Simulation summary

[HSE06 multiphonon and radiative capture in SRH statistics] Ba in 30 nm of Al6Ga14In16N36: log₁₀ τ_SRH = -8.81 s
[HSE06 multiphonon and radiative capture coefficients in Shockley-Read-Hall statistics] Sr in a 4 nm thick Ga22In14N36 layer: log₁₀ τ_SRH = -6.73 s
[HSE06 multiphonon and radiative capture coefficients in Shockley-Read-Hall statistics] Ba in a 10 nm thick Al7Ga14In15N36 layer: log₁₀ τ_SRH = -8.25 s